Computed values

| crystal | symmetry | method | result |
|---|---|---|---|
| AsCoSc | Pnma, no. 62 | DFT (r2SCAN) | E$_{hull}$ 133 meV atom⁻¹; cohesive energy per atom 4.80 eV per atom; total density of states (TDOS) at E$_{F}$ 0.19 per eV per atom; γ$_{bare}$ 1.35 mJ/(mol K²); ρ$_{calc}$ 6.57 g/cm3 |
| Bi$_{3}$Rh$_{6}$SiSr | P-6m2, no. 187 | DFT (r2SCAN) | E$_{hull}$ 34 meV atom⁻¹; cohesive energy per atom 4.60 eV per atom; total density of states (TDOS) at E$_{F}$ 0.34 per eV per atom; γ$_{bare}$ 8.9 mJ/(mol K²); ρ$_{calc}$ 11.09 g/cm3; E$_{form}$ (SOC) -0.388 eV per atom |
| IrMgY | P-62m, no. 189 | DFT (r2SCAN) | E$_{hull}$ 8 meV atom⁻¹; cohesive energy per atom 5.02 eV per atom; total density of states (TDOS) at E$_{F}$ 0.43 per eV per atom; γ$_{bare}$ 3.03 mJ/(mol K²); ρ$_{calc}$ 8.27 g/cm3; E$_{form}$ (SOC) -0.681 eV per atom |
| Co2Ni7 | P-31m | DFT (r2SCAN) | E$_{hull}$ 13 meV atom⁻¹; cohesive energy per atom 4.67 eV per atom; total density of states (TDOS) at E$_{F}$ 0.97 per eV per atom; γ$_{bare}$ 20.52 mJ/(mol K²); ρ$_{calc}$ 9.25 g/cm3 |